First-principles data

Q: What does r2SCAN+U+rVV10 give for FePtBr₆ (space group C2/c, monoclinic)?
A: The hole mass (at 3° from a) is 3.7 m_e and the hole mass (at 3° from the normal to the ab plane) is 31 m_e.

Q: What does DFT-r2SCAN give for Pd2TeO6 (space group P42/mnm)?
A: The plasma frequency is 1.26 eV, the rms Fermi velocity is 2.24 ×10⁵ m/s, the resistivity times mean free path is 75.9 ×10⁻¹⁶ Ω m², the lowest plasma frequency is 1.14 eV, the highest plasma frequency is 1.32 eV and the resistivity times mean free path along best axis is 73.7 ×10⁻¹⁶ Ω m².

Task: estimate the DFT-r2SCAN result for BeGeP2 (space group I-42d).
Answer: calculated least direct gap 1.55 eV

Task: estimate the DFT-r2SCAN result for TiPd₄Au₂ (space group C2/m, monoclinic).
Answer: states at the Fermi level per eV per atom of its element (Ti 3d) 1.57, states at the Fermi level per eV per atom of its element (Pd 4d) 0.34 and states at the Fermi level per eV per atom of its element (Au 5d) 0.17